Computed values

Q: What does DFT-PBEsol give for GaCu$_{5}$ in Cmmm, no. 65?
A: The unit cell volume is 141.5 Å³, the number of formula units Z is 2 and the volume per atom is 11.79 Å³.